1. Al2Ge2Te5 in P-3m1: HSE06 hybrid DFT calculated band gap 0.70 eV
2. GaSe containing 10^16.5 Cd atoms/cm³, grown at 900 °C and anion richness 0.7 (0 = anion-poor, 1 = anion-rich): r2SCAN log10 of the holes per cm³ 16.35, log10 of the solubility per cm³ 18.47, supersaturation -0.604 eV
3. KI2Cl in P2/m, no. 10, gap: HSE06, wavelength: 589, thickness: 500: an independent-particle absorption spectrum (r2SCAN+rVV10, shifted to HSE06's gap) calculated height of the onset of absorption above the band gap 0.64 eV, absorption coefficient at 589 nm 0.01 per μm, limiting solar efficiency of a film 500 nm thick 5.8 %, birefringence at 589 nm 1.551
4. V3MoIr2B4 in Pmm2: r2SCAN meta-GGA bulk modulus 302 GPa
5. BaSr3Cu8O16 in Cmmm, no. 65: DFT (PBEsol) volume 14.2 Å³ per atom
6. Hf5OsSb2 in I4/mcm, no. 140: DFT (PBE) net magnetic moment 0.00 μB per atom
7. Sr2N (distrontium nitride) in R-3m, no. 166: DFT (PBE) calculated band gap 0.00 eV
8. HfZrNbS6 in Cm, no. 8, nanosheet, 1 layer: PBE+D3(BJ) cleavage energy 0.47 J/m²
9. AgMgInI6 in R3, no. 146: optB86b-vdW density 5.32 g/cm³, energy above competing phases -1 meV/atom
10. Cs2K8U5O20 in Pmmn, no. 59: r2SCAN+rVV10 net magnetic moment 0.00 μB per atom
11. K4AgCl5 in I4: r2SCAN+rVV10 volume 28.1 Å³ per atom
12. Ta6Nb4W2Au3 in Cmmm, no. 65: r2SCAN meta-GGA density 15.15 g/cm³, energy above competing phases 113 meV/atom, cohesive energy 6.66 eV/atom, states at Fermi level 1.05 per eV per atom